Simulation summary

Sc$_2$IrCuIn$_4$ [Amm2] / r²SCAN / electrons per atom (filled shells, Sc 3d) 1.8 / band centre from the Fermi level (filled shells, Sc 3d) -1.80 eV / electrons per atom (filled shells, Ir 5d) 8.2 / band centre from the Fermi level (filled shells, Ir 5d) -2.57 eV / electrons per atom (filled shells, Cu 3d) 9.7 / band centre from the Fermi level (filled shells, Cu 3d) -3.51 eV
RbTl(SH)$_2$ [I4/m] / r²SCAN / electrons per atom (filled shells, Rb 4p) 6.0 / band centre from the valence band top (filled shells, Rb 4p) -10.30 eV / electrons per atom (filled shells, Tl 6s) 1.9 / band centre from the valence band top (filled shells, Tl 6s) -4.13 eV / electrons per atom (filled shells, Tl 6p) 0.9 / electrons per atom (filled shells, H 1s) 0.5
ZrH$_2$I$_6$ [C2/c] / r²SCAN+rVV10 / electrons per atom (filled shells, Zr 4d) 2.7 / electrons per atom (filled shells, H 1s) 0.6 / band centre from the valence band top (filled shells, H 1s) -4.56 eV / electrons per atom (filled shells, I 5p) 5.2 / band centre from the valence band top (filled shells, I 5p) -1.68 eV
Zr$_2$TiRu$_3$ [P4/mmm] / r²SCAN / electrons per atom (filled shells, Zr 4d) 2.9 / band centre from the Fermi level (filled shells, Zr 4d) -3.00 eV / electrons per atom (filled shells, Ti 3d) 2.7 / band centre from the Fermi level (filled shells, Ti 3d) -2.66 eV / electrons per atom (filled shells, Ru 4d) 7.4 / band centre from the Fermi level (filled shells, Ru 4d) -2.87 eV
La$_2$YbRhO$_6$ [P2$_1$/c] / r²SCAN / electrons per atom (filled shells, La 5d) 1.1 / band centre from the valence band top (filled shells, La 5d) -3.79 eV / electrons per atom (filled shells, La 4f) 0.2 / band centre from the valence band top (filled shells, La 4f) -2.75 eV / electrons per atom (filled shells, Yb 5d) 1.2 / band centre from the valence band top (filled shells, Yb 5d) -3.86 eV
HoRhSn [P-62m] / r²SCAN / electrons per atom (filled shells, Ho 5d) 2.1 / band centre from the Fermi level (filled shells, Ho 5d) -2.41 eV / electrons per atom (filled shells, Rh 4d) 8.4 / band centre from the Fermi level (filled shells, Rh 4d) -2.30 eV / electrons per atom (filled shells, Sn 5s) 1.3 / band centre from the Fermi level (filled shells, Sn 5s) -7.81 eV
ErCo2Ge2 [I4/mmm] / r²SCAN / electrons per atom (filled shells, Er 5d) 2.2 / band centre from the Fermi level (filled shells, Er 5d) -2.97 eV / electrons per atom (filled shells, Co 3d) 8.0 / band centre from the Fermi level (filled shells, Co 3d) -1.93 eV / electrons per atom (filled shells, Ge 4s) 1.3 / band centre from the Fermi level (filled shells, Ge 4s) -9.51 eV
Zn$_4$FeSe$_5$ [Cm] / r²SCAN / electrons per atom (filled shells, Zn 3d) 10 / band centre from the valence band top (filled shells, Zn 3d) -7.15 eV / electrons per atom (filled shells, Fe 3d) 6.4 / band centre from the valence band top (filled shells, Fe 3d) -3.03 eV / electrons per atom (filled shells, Se 4p) 5.1 / band centre from the valence band top (filled shells, Se 4p) -3.27 eV
ScMg$_4$ [I4/mmm] / r²SCAN / electrons per atom (filled shells, Sc 3d) 2.1 / band centre from the Fermi level (filled shells, Sc 3d) -0.85 eV
RbBeAs [C2/m] / r²SCAN+rVV10 / electrons per atom (filled shells, Rb 4p) 6.0 / band centre from the valence band top (filled shells, Rb 4p) -11.80 eV / electrons per atom (filled shells, As 4s) 1.4 / band centre from the valence band top (filled shells, As 4s) -9.85 eV / electrons per atom (filled shells, As 4p) 4.0 / band centre from the valence band top (filled shells, As 4p) -1.92 eV
Sc$_2$NiSe [Cmcm] / r²SCAN / electrons per atom (filled shells, Sc 3d) 1.9 / band centre from the Fermi level (filled shells, Sc 3d) -2.32 eV / electrons per atom (filled shells, Ni 3d) 8.9 / band centre from the Fermi level (filled shells, Ni 3d) -2.09 eV / electrons per atom (filled shells, Se 4p) 4.8 / band centre from the Fermi level (filled shells, Se 4p) -4.60 eV
SrInSe$_2$ [P1] / r²SCAN+rVV10 / electrons per atom (filled shells, In 5s) 1.1 / band centre from the valence band top (filled shells, In 5s) -5.31 eV / electrons per atom (filled shells, In 5p) 1.6 / electrons per atom (filled shells, Se 4p) 5.0 / band centre from the valence band top (filled shells, Se 4p) -2.07 eV